Li₂MgUTe₄ (lithium magnesium uranium telluride) (P2/m, no. 10)
functional: r2SCAN+rVV10
electronic density of states N(EF) with SO coupling: 0.27 per eV per atom